{"formula": "LiInSn2Se6", "sg": "Cc", "case": "(11-1) slab", "xc": "r2SCAN", "remark": "perhaps lowered by a distortion", "specific surface energy [J m-2]": 0.26}
{"formula": "NbI4", "sg": "Cmc21", "case": "(010) slab", "xc": "r2SCAN+rVV10", "specific surface energy [J m-2]": 0.17}